Crystal & Space group & Functional & Magnetic moment [μB/formula unit] \\
\hline
VCr$_{2}$O$_{6}$ & P4$_{2}$/mnm & RPBE & 5.00 \\